Crystal	Space group	Method	Remark	Result
ZrAs2 (zirconium diarsenide)	Pnma	PBEsol	-	unit cell volume 223.1 Å³; number of atoms in the cell 12
ordered Cd0.8Hg0.2S	R3m	PBEsol	-	cell volume (hexagonal axes, 30 atoms) 748.4 Å³
Sr-Mg-Hg compound SrMg2Hg2	I4/mmm	HSE06	-	unit cell volume (10 atoms) 269.5 Å³
CuGaSeTe	Cc	HISS	-	unit-cell volume 391.1 Å³; number of atoms in the cell 16; volume per atom 24.45 Å³
rubidium lanthanum zinc sulfide (RbLaZnS3)	Cmcm	r2SCAN+rVV10	-	unit cell volume 661.2 Å³; number of atoms in the cell 24
Na8Mo2N4SO3	P1	HSE06	-	volume of the conventional unit cell (18 atoms) 293.8 Å³
Zn3Se2Te	P-3m1	PET-OMat-S (machine-learned potential)	-	unit cell volume (Z = 1) 125.9 Å³
barium lanthanum niobium oxide (Ba2LaNbO6)	C2/m	r²SCAN	-	cell volume V (20 atoms) 323.2 Å³
ZrS2 (zirconium disulfide)	C2/m	rVV10	-	unit cell volume (Z = 4) 280.2 Å³
Cu2NpO4	C2/m	r²SCAN	-	cell volume 179.6 Å³; number of atoms in the cell 14; volume per atom 12.83 Å³
gold silver antimonide (Au2Ag6Sb)	Immm	r²SCAN	-	cell volume (Z = 2) 329.8 Å³
Tl2ZnICl3	P21	AM05	-	volume of the unit cell (Z = 2) 437.4 Å³
Ga2Al4P3N3	P3m1	r²SCAN	-	conventional cell volume 180.9 Å³; number of formula units Z 1; volume per atom 15.07 Å³
Ca-Cu-Ni compound Ca8CuNi3	Pm	PBEsol	-	volume of the conventional unit cell (Z = 1) 336.4 Å³
TiAuCu2	P4/mmm	MACE-MPA-0 (machine-learned potential)	-	unit-cell volume (Z = 1) 58.48 Å³; volume per atom 14.62 Å³
Ce-Ni compound Ce7Ni3	P63mc	LDA	it relaxed far from the starting structure	unit cell volume 422.0 Å³; number of atoms in the cell 20
Ni-Pd-In compound Ni3PdIn4	Im-3m	PBEsol	-	conventional cell volume (16 atoms) 249.0 Å³
RbGaSbH	P3m1	SevenNet-0+D3(BJ) (machine-learned potential)	-	cell volume V 105.9 Å³; number of atoms in the cell 4
ordered GaP0.5Sb0.5	R3m	PBEsol	-	cell volume V (hexagonal axes, 12 atoms) 290.2 Å³; volume per atom 24.19 Å³
rock-salt gallium arsenide	Fm-3m	PBE+D3(BJ)	-	cell volume (Z = 4) 151.1 Å³; volume per atom 18.89 Å³
FeIn2Se3S	P41	HSE06+D3	-	unit cell volume 649.9 Å³; number of atoms in the cell 28
Hf-Cr-W compound HfCrW	Imma	PBE	-	unit cell volume (12 atoms) 199.7 Å³
titanium molybdenum silicide (Ti2MoSi)	P4/mmm	r²SCAN	-	cell volume 59.88 Å³; number of atoms in the cell 4
SnOSe	Cm	PBEsol	-	volume of the conventional unit cell 488.4 Å³; number of atoms in the cell 24